MoO3 (Pbcn, orthorhombic) was studied in HSE, where its unit cell volume (32 atoms) equals 450.9 Å³. Within r²SCAN, Hf4NiGaN2 (P-6m2, hexagonal) is found to have a unit cell volume (8 atoms) of 118.0 Å³. Within DFT-LDA, half-Heusler LuPtSb (F-43m) is found to have a unit cell volume (12 atoms) of 260.8 Å³ and a volume per atom of 21.73 Å³. LaAuZn11 (C2/m, monoclinic) was studied in r²SCAN, where its unit cell volume equals 418.9 Å³ and its number of atoms in the cell equals 26. Within rMS-RPBEl, TiGeO4 (Cmmm, orthorhombic) is found to have a unit cell volume (12 atoms) of 122.4 Å³ and a volume per atom of 10.20 Å³. Within GGA-PBE, face-centered cubic Nb is found to have a unit cell volume of 74.67 Å³, a number of atoms in the cell of 4 and a volume per atom of 18.67 Å³. Within LAK, Mg2Sc2Co (I4/mmm) (remark: doubtful: it relaxed to a cell whose proportions differ from the given one's by over 8%) is found to have a unit cell volume (Z = 2) of 207.7 Å³ and a volume per atom of 20.77 Å³. LiSr3BiO6 (C2/c) was studied in r²SCAN, where its unit cell volume (Z = 4) equals 653.4 Å³. Within r²SCAN, MnRhPd (P4/nmm, tetragonal) is found to have a unit cell volume of 85.38 Å³ and a number of atoms in the cell of 6. Within GGA-PBE, diamond-cubic Ge (Fd-3m) is found to have a unit cell volume (8 atoms) of 191.7 Å³. Within r²SCAN, PrScSiO5 (C2/c) is found to have a unit cell volume (Z = 8) of 846.1 Å³. Within r2SCAN+U, Ca5Ni2O8 (Immm, orthorhombic) is found to have a unit cell volume (30 atoms) of 387.3 Å³.